When WTi3Se8 [P-6m2] is calculated with r²SCAN+D3(BJ), the unit cell volume (12 atoms) is 261.0 Å³.
We ran DFT-r2SCAN on chalcopyrite MgSiP2 [I-42d] and found that its volume of the conventional unit cell (16 atoms) is 333.6 Å³.
We ran DFT-r2SCAN on LiGaF4 [P21/c] and found that its volume of the unit cell (Z = 2) is 125.4 Å³.
When RbTlTcCl6 [P-31c] is calculated with r²SCAN+rVV10, the volume of the conventional unit cell (18 atoms) is 540.4 Å³ and the volume per atom is 30.02 Å³.
When Ba2WAlO6 [Fm-3m] is calculated with DFT-r2SCAN, the unit cell volume is 498.1 Å³ and the number of atoms in the cell is 40.
We ran DFT (LDA) on Ir9Pt12Cu2Zn4 [P-31m] and found that its volume of the unit cell is 375.3 Å³ and its number of formula units Z is 1.
When L10 AuCu [P4/mmm] is calculated with WC, the unit cell volume (Z = 1) is 28.94 Å³ and the volume per atom is 14.47 Å³.
We ran SCAN on LaBiO2Cl2 [P4mm] and found that its unit cell volume (6 atoms) is 114.4 Å³ and its volume per atom is 19.07 Å³.
When Cu3Co [Immm] is calculated with DFT-PBEsol, the cell volume V is 89.51 Å³, the number of atoms in the cell is 8 and the volume per atom is 11.19 Å³.
When In6SnS8 [Fm-3m] is calculated with r²SCAN+rVV10, the unit cell volume is 1328 Å³ and the number of atoms in the cell is 60.
When MgPd5Al4 [P4/mmm] is calculated with OFR2, the volume of the unit cell is 143.9 Å³ and the number of formula units Z is 1.
When HgZn5Te6 [Cm] is calculated with DFT-PBEsol, the volume of the conventional unit cell (24 atoms) is 694.4 Å³.
We ran DFT-PBEsol on Co2Ag [P-3m1] and found that its unit cell volume is 75.68 Å³ and its number of formula units Z is 2.
When AlGaSb2 [P-4m2] is calculated with MACE-MPA-0 (machine-learned potential), the unit cell volume is 119.4 Å³ and the number of formula units Z is 1.
We ran rev-vdW-DF2 on K2Tl2OBr2 [I4/mmm] and found that its volume of the conventional unit cell is 457.1 Å³ and its number of atoms in the cell is 14.
When CdClF [P213] is calculated with BEEF-vdW, the unit cell volume (Z = 4) is 229.1 Å³ and the volume per atom is 19.09 Å³.
We ran PBE+U on Eu2AuIn3 [Cmcm] and found that its unit-cell volume is 1360 Å³ and its number of formula units Z is 8.
When rhombohedral perovskite LaGaO3 is calculated with MACE-MPA-0 (machine-learned potential), the unit cell volume (hexagonal axes, 30 atoms) is 363.9 Å³.
We ran DFT-r2SCAN on TiRuH3 [Cmcm] and found that its volume of the conventional unit cell (20 atoms) is 156.2 Å³.
We ran DFT-PBE on Y2O2(CN2) [P63/mmc] and found that its cell volume V (14 atoms) is 197.8 Å³.
We ran DFT-r2SCAN on Mn2Pd [Cmmm] and found that its unit cell volume (Z = 12) is 532.8 Å³ and its volume per atom is 14.80 Å³.
When HfFe5B2 [Immm] is calculated with DFT-PBEsol, the cell volume V is 170.7 Å³ and the number of formula units Z is 2.
When Al4PAs3 [P-4m2] is calculated with DFT-r2SCAN, the cell volume V is 177.9 Å³, the number of formula units Z is 1 and the volume per atom is 22.24 Å³.
We ran PET-MAD-S 1.6 (machine-learned potential) on Zr2VN [Immm] and found that its unit cell volume (8 atoms) is 129.6 Å³.
When MoAlO4 [Cmmm] is calculated with DFT-r2SCAN, the cell volume V (Z = 2) is 118.3 Å³.
When BiSbTe3 [C2] is calculated with DFT (LDA), the unit cell volume (20 atoms) is 638.8 Å³.
When CuMoO4-III is calculated with DFT-r2SCAN, the unit cell volume (Z = 2) is 133.6 Å³.
We ran B3LYP on K2WO4 [C2/m] and found that its volume of the unit cell is 541.2 Å³ and its number of formula units Z is 4.
When SrWS4 [I-42m] is calculated with r²SCAN+rVV10, the volume of the conventional unit cell (Z = 2) is 330.6 Å³ and the volume per atom is 27.55 Å³.
We ran AM05 on BaGa4Si3 [P4/mmm] and found that its unit-cell volume (8 atoms) is 158.5 Å³.
We ran DFT-PBEsol on ZrTiO4 [Pmc21] and found that its cell volume is 221.5 Å³ and its number of atoms in the cell is 12.
We ran DFT-r2SCAN on CaZn2OS2 [P3m1] and found that its unit cell volume is 108.8 Å³ and its number of atoms in the cell is 6.